Within DFT (r2SCAN), Sc2Pd3Cu [P-3m1] is found to have a hull distance of 61 meV/atom, an atomisation energy per atom of 4.76 eV atom⁻¹, a D(E$_F$) of 0.59 per eV per atom, an unenhanced Sommerfeld coefficient γ of 8.40 mJ/(mol K²) and a crystallographic density D$_x$ of 8.09 g/cc.
CoGa$_3$Ge$_2$Sc$_3$ [P$\bar{6}$2m, no. 189] (under uniaxial strain of -1.5% in the [1$\bar{1}$00] direction) was studied in PBEsol+DMFT, where its Sommerfeld coefficient γ equals 6.543 mJ/(mol K²).
BaInGaF6 [P3m1] was studied in DFT (r2SCAN), where its phonon entropy S$_{ph}$(50 K) equals 40.5 J/(mol K), its phonon entropy S$_{ph}$(100 K) equals 105.3 J/(mol K), its phonon entropy S$_{ph}$(200 K) equals 209.7 J/(mol K), its phonon entropy S$_{ph}$(298 K) equals 285.3 J/(mol K), its phonon entropy S$_{ph}$(600 K) equals 432.0 J/(mol K) and its phonon entropy S$_{ph}$(1000 K) equals 544.5 J/(mol K).
BaLaTi2O5 [P4/mmm] was studied in PBEsol+DMFT, where its Sommerfeld coefficient γ equals 12.663 mJ/(mol K²).
Cu$_4$PdSr [F$\bar{4}$3m, no. 216] was studied in DFT (r2SCAN), where its hull distance equals 120 meV/atom, its atomisation energy per atom equals 3.66 eV atom⁻¹, its D(E$_F$) equals 0.23 per eV per atom, its unenhanced Sommerfeld coefficient γ equals 3.30 mJ/(mol K²) and its crystallographic density D$_x$ equals 8.07 g/cc.
Within DFT (r2SCAN), ordered Mg$_{0.25}$Cd$_{0.75}$O [Pmmm, no. 47] is found to have a phonon entropy S$_{ph}$(50 K) of 3.8 J/(mol K), a phonon entropy S$_{ph}$(100 K) of 14.4 J/(mol K), a phonon entropy S$_{ph}$(200 K) of 35.2 J/(mol K), a phonon entropy S$_{ph}$(298 K) of 51.4 J/(mol K), a phonon entropy S$_{ph}$(600 K) of 83.6 J/(mol K) and a phonon entropy S$_{ph}$(1000 K) of 108.4 J/(mol K).
Within PBEsol+DMFT, FeScSi [I4/mmm, no. 139] is found to have a Sommerfeld coefficient γ of 5.787 mJ/(mol K²).
Within a learned potential, harmonic, on a structure that the potential relaxed and DFT didn't, rock-salt NZr is found to have a MLIP ratio of the top to the bottom of the first phonon gap (1 if gapless) of 2, a MLIP zero-point energy E$_{ZPE}$ of 64.3 meV/atom and a harmonic lattice entropy at 298 K from ML force field phonons of 37.2 J/(mol K). Experiment gives it a standard entropy of 38.9 J/(mol K) (cubic, 298 K).